DFT results

r2SCAN predicts that Ca8RhBi2 (space group C2/m) has a net magnetic moment of 0.14 μB per atom. HSE06 gives yttrium aluminum garnet (Y3Al5O12) a net magnetic moment of 0.00 μB per atom. r2SCAN+U predicts that AgMnCl3 (space group R-3) has a net magnetic moment of 0.00 μB per atom. r2SCAN gives Sc3ZrMn8 (space group P1) a net magnetic moment of 0.05 μB per atom. r2SCAN+rVV10 predicts that MnGeS3 (space group P21/c) has a net magnetic moment of 0.00 μB per atom. r2SCAN+rVV10 gives SrEu2I6 (space group P-31m) a net magnetic moment of 1.56 μB per atom. r2SCAN predicts that K2AgNbS4 (space group Fddd) has a net magnetic moment of 0.00 μB per atom. r2SCAN gives Ca12Pd6Sn (space group Im-3) a net magnetic moment of 0.07 μB per atom. r2SCAN gives Yb2CoIr3 (space group R-3m) a net magnetic moment of 0.41 μB per atom. r2SCAN+SOC predicts that the (100) facet of CeRuAsO (space group P4/nmm) (film 8.1 angstroms in thickness) has a net magnetic moment of 0.23 μB per atom. r2SCAN predicts that Ta2N3Cl (space group C2/m) has a net magnetic moment of 0.00 μB per atom. PBEsol gives MnAu5 (space group Pmmn) (+2.4% biaxial strain in the (100) plane, other dimensions held) a net magnetic moment of 0.72 μB per atom. r2SCAN gives HoIr2P2 (space group I4/mmm) (remark: 4f moments left out) a net magnetic moment of 0.00 μB per atom. WC predicts that ZrIrCoAl (space group F-43m) (-1.2% biaxial strain in the (001) plane) has a net magnetic moment of 0.24 μB per atom. r2SCAN gives Mn3Pt (space group P-4m2) a net magnetic moment of 0.00 μB per atom. r2SCAN+rVV10 gives MgTiNi2Sb2 (space group I-42d) a net magnetic moment of 0.00 μB per atom.